Simulation summary

Task: estimate the r2SCAN result for Ti6TaPd9 [Pmma].
Answer: ΔE_f -0.55 eV per atom

Q: What does r2SCAN give for Ag2Zn4Ga5 [C2/m]?
A: The L* value is 92, the CIE 1976 a* coordinate is 0.00, the CIELAB b* is 0.00 and the chroma C* is 0.00.

Q: What does r2SCAN give for NaCe2Ag3S6 [C2/m]?
A: The electron DOS effective mass is 32 m₀, the effective density of states in the conduction band at room temperature is 4.6e+21 cm^-3, the CB1–CB2 separation is 0.00 eV, the effective mass of a hole (m*_h) is 1.8 m₀, the valence band DOS mass is 5.0 m₀ and the hole effective density of states (Nv) at room temperature is 2.8e+20 cm^-3.

Q: What does r2SCAN+rVV10 give for La6MgTe8 [Fm-3m]?
A: The avg. Bader charge (La) is 1.58 e, the avg. Bader charge (Mg) is 1.65 e and the avg. Bader charge (Te) is -1.39 e.

Q: What does r2SCAN+rVV10 give for RbCd4AsP2 [R-3m]?
A: The hole effective mass in the ab plane is 0.36 m₀ and the m_h* along c is 2.4 m₀.

Task: estimate the r2SCAN result for Ba2CoRuO6 [I4/mmm].
Answer: average cobalt spin moment with its induced spin polarisation included 3.61 Bohr magnetons and average ruthenium spin moment with its induced spin polarisation included 2.53 Bohr magnetons

Q: What does r2SCAN give for KIO3 (11-20) [R3c]?
A: The surface energy σ is 0.26 J m⁻².

Task: estimate the r2SCAN result for YZn9Al2 [I41/amd].
Answer: ε_2 at 0.5 eV excluding the intraband (Drude) term 141, ε_2 at 0.75 eV excluding the intraband (Drude) term 97, ε_2 at 1 eV excluding the intraband (Drude) term 67, ε_2 at 1.25 eV excluding the intraband (Drude) term 56, ε_2 at 1.5 eV excluding the intraband (Drude) term 51 and ε_2 at 2 eV excluding the intraband (Drude) term 40